Calculated properties

formula & symmetry & theory & position of the reflectivity dip [nm] & R at the reflectance dip [%] \\
\hline
Cu5Ga2Mg & No. 123 & r²SCAN & 600 & 33 \\
La3ScZn4 & No. 123 & r²SCAN & 550 & 58 \\
GaIrMg3 & No. 59 & r²SCAN & 630 & 53 \\
Mg3ZrIn4 & I4/mmm & r²SCAN & 660 & 61 \\
BiLaRh & No. 62 & r²SCAN & 630 & 41 \\
Ir4Sn4Sr3 & No. 217 & r²SCAN & 500 & 35 \\
Bi2CSc2Zr2 & No. 139 & r²SCAN & 700 & 36 \\
ZrRu3Ga2 & P-3m1 & r²SCAN & 580 & 44 \\
AuNSr2 & No. 63 & r²SCAN & 440 & 31 \\
Ni2PtSc5 & No. 140 & r²SCAN & 470 & 46 \\
GaGeIrRu & No. 216 & r²SCAN & 550 & 46 \\
BSc2SnZr & No. 123 & r²SCAN & 400 & 47 \\
CaMg3Ni2 & No. 191 & r²SCAN & 620 & 57 \\
RhYZn & No. 62 & r²SCAN & 430 & 55 \\
Ba3P3Pd2 & No. 63 & r2SCAN+rVV10 & 500 & 30 \\
AgIrS3Sn & No. 63 & r²SCAN & 400 & 34 \\